Task: estimate the r²SCAN result for intermetallic Sc<sub>11</sub>Cu<sub>4</sub>Al<sub>9</sub> [#65].
Answer: unscreened plasma energy of the conduction electrons 2.75 eV, smallest principal value of unscreened ħω_p 1.77 eV, lowest plasmon energy ħω_pl 14.16 eV, Q<sub>LSP</sub> (−ε′/ε″) at 633 nm 0.01, solar absorptance at zero transmittance 43 % and visible light transmittance of a 10 nm film 22 %

Task: estimate the r²SCAN result for intermetallic Hf<sub>2</sub>Cu<sub>4</sub>ZnAl [#164].
Answer: unscreened plasma energy of the conduction electrons 3.61 eV, smallest principal value of unscreened ħω_p 2.50 eV, lowest plasmon energy ħω_pl 14.48 eV, solar absorptance at zero transmittance 48 %, visible light transmittance of a 10 nm film 25 % and spectral width of the hyperbolic regime 0.00 eV